DFT results

When Ti on Ta's site in amorphous Ta2O5 (mean over sites) is calculated with DFT-HSE06 (remark: this method failed its lab check; a learned potential made the glass; the carrier often lies away from the defect), the E(3-/2-) - E_VBM is 4.77 eV, the E_CBM - E(3-/2-) is 0.12 eV, the E(3-/-) - E_VBM is 4.69 eV and the E_CBM - E(3-/-) is 0.20 eV.
We ran DFT-HSE06 on Si vacancy in Cu2CdSiTeSe3 in Cm and found that its E(+/2+) - E_VBM is 0.60 eV, its E_CBM - E(+/2+) is 0.78 eV, its E(2-/-) - E_VBM is 0.82 eV and its E_CBM - E(2-/-) is 0.55 eV.
We ran DFT-HSE06 on a Zn-on-Sr antisite in ZnSr2S3 in Pnma (on the 4c site with fractional coordinates (0.24, 0.25, 0.96)) and found that its E(0/2+) - E_VBM is 0.46 eV, its E_CBM - E(0/2+) is 2.91 eV, its E(-/0) - E_VBM is 2.86 eV, its E_CBM - E(-/0) is 0.52 eV, its E(2-/-) - E_VBM is 3.15 eV and its E_CBM - E(2-/-) is 0.22 eV.
When Al replacing Zn in ZnSrAsF in P4/nmm is calculated with r2SCAN with HSE06 band edges (remark: further charges may be stable), the E(0/+) - E_VBM is 1.49 eV and the E_CBM - E(0/+) is 0.01 eV.
We ran DFT-HSE06 on C on O's site in Li4WO5 in P-1 (site 2i at 0.37 0.18 0.96) (remark: further charges may be stable) and found that its E(2+/4+) - E_VBM is 2.73 eV, its E_CBM - E(2+/4+) is 2.33 eV, its E(2-/2+) - E_VBM is 3.01 eV and its E_CBM - E(2-/2+) is 2.05 eV.
We ran DFT-HSE06 on N on O's site next to a vacancy of Zn in InGaZnO4 in P2/m (an ordered alloy) (remark: the host may rearrange around N_O–v_Zn(+1); N_O–v_Zn can rearrange into a lower defect) and found that its E(2-/+) - E_VBM is 2.24 eV and its E_CBM - E(2-/+) is 0.75 eV.
When an O interstitial in scheelite calcium wolframate is calculated with DFT-HSE06 (remark: further charges may be stable), the E(0/+) - E_VBM is 1.10 eV, the E_CBM - E(0/+) is 4.59 eV, the E(2-/0) - E_VBM is 3.08 eV and the E_CBM - E(2-/0) is 2.61 eV.
We ran DFT-HSE06 on a F-on-N antisite in Sr2NF (strontium nitride fluoride) in Fd-3m (remark: further charges may be stable) and found that its E(0/2+) - E_VBM is 1.80 eV and its E_CBM - E(0/2+) is 0.65 eV.
We ran DFT-HSE06 on Sb replacing Se in HfSe3 (hafnium triselenide) in P21/m (Wyckoff 2e, x = 0.61, y = 0.25, z = 0.83) and found that its E(2+/3+) - E_VBM is 0.04 eV, its E_CBM - E(2+/3+) is 0.90 eV, its E(+/2+) - E_VBM is 0.13 eV, its E_CBM - E(+/2+) is 0.82 eV, its E(0/+) - E_VBM is 0.44 eV and its E_CBM - E(0/+) is 0.50 eV.
When Pm replacing Ca in Al2CaBa2As4 in C2/m is calculated with r2SCAN+rVV10 with HSE06 band edges (remark: 4f levels left out), the E(0/+) - E_VBM is 0.82 eV and the E_CBM - E(0/+) is 0.02 eV.
When Ca vacancy in K2NiF4-type Ca2SiO4 in I4/mmm is calculated with DFT-HSE06 (remark: further charges may be stable), the E(2-/+) - E_VBM is 0.85 eV and the E_CBM - E(2-/+) is 5.28 eV.
When Al replacing Mg in Cd2HgMgS4 in I-42m is calculated with DFT-HSE06, the E(0/+) - E_VBM is 2.19 eV and the E_CBM - E(0/+) is 0.03 eV.
We ran r2SCAN with HSE06 band edges on N replacing O in X2 phase yttrium oxyorthosilicate (8f site, fractional coordinates 0.09, 0.5, 0.14) and found that its E(2+/3+) - E_VBM is 0.63 eV, its E_CBM - E(2+/3+) is 5.88 eV, its E(-/0) - E_VBM is 2.62 eV and its E_CBM - E(-/0) is 3.89 eV.
When P replacing Ge in Ge5Si11 in Cm (on the 2a site, fractional coordinates 0.53, 0, 0.61) is calculated with DFT-HSE06, the E(0/+) - E_VBM is 1.02 eV and the E_CBM - E(0/+) is 0.03 eV.
When Ru replacing C in Si2CN4 in Aea2 is calculated with DFT-HSE06, the E(0/+) - E_VBM is 2.23 eV, the E_CBM - E(0/+) is 3.57 eV, the E(-/0) - E_VBM is 2.54 eV, the E_CBM - E(-/0) is 3.25 eV, the E(2-/-) - E_VBM is 4.31 eV and the E_CBM - E(2-/-) is 1.48 eV.
We ran DFT-HSE06 on a vacancy of Hf next to a vacancy of O in HfO2 in Pca21 (remark: the host may rearrange around v_Hf–v_O(+2); a lower state of v_Hf–v_O(+2) may be missing; the host may rearrange around v_Hf–v_O(+1)) and found that its E(+/2+) - E_VBM is 1.34 eV and its E_CBM - E(+/2+) is 4.74 eV.